Calculated properties

face-centered cubic metallic silver
functional: WC
cell volume V: 67.48 Å³
number of atoms in the cell: 4

Co₄ErSi [P6̄m2]
functional: PBE
unit cell volume (6 atoms): 81.87 Å³
volume per atom: 13.65 Å³

Al₆Rh₄TiTa [I4/mmm]
functional: r2SCAN
unit cell volume (24 atoms): 341.4 Å³

NbHfCN [P4/mmm]
functional: PBE
cell volume: 46.19 Å³
number of formula units Z: 1

Sn₂ZnNa₂S₆ [Fdd2]
functional: vdW-DF2
cell volume: 2432 Å³
number of atoms in the cell: 88
volume per atom: 27.64 Å³

Ag₃Cl₂Br [Immm]
functional: PBE
volume of the conventional unit cell (Z = 2): 275.7 Å³

B2 PtAl [Pm3̄m]
functional: PET-OMAD-S (machine-learned potential)
unit cell volume (2 atoms): 28.63 Å³
volume per atom: 14.32 Å³

BiMg₃Sb [P3m1]
functional: HSE06+D3
cell volume: 126.2 Å³
number of formula units Z: 1

Al₄GaFe₇ [P3̄m1]
functional: r2SCAN
unit cell volume: 150.6 Å³
number of atoms in the cell: 12

InGaZnO4 [R3m]
functional: PBEsol
volume of the unit cell (hexagonal axes, Z = 3): 245.9 Å³

InPb₂Se₂I [P3m1]
functional: r2SCAN+rVV10
conventional cell volume: 193.8 Å³
number of formula units Z: 1
volume per atom: 32.30 Å³

RbH [R3m]
functional: PBEsol
unit cell volume (hexagonal axes, 12 atoms): 309.1 Å³
volume per atom: 25.76 Å³